DFT results

HSE06 predicts that Zr_Al in amorphous Zr18.18Al18.18O63.64 (mean over sites) (remark: this method missed its lab check; a learned potential made the glass; only 2 of 6 sites gave a value) has a vertical level above valence band (charge -1 to 0) of 3.20 eV and a vertical level below conduction band (charge -1 to 0) of 1.82 eV.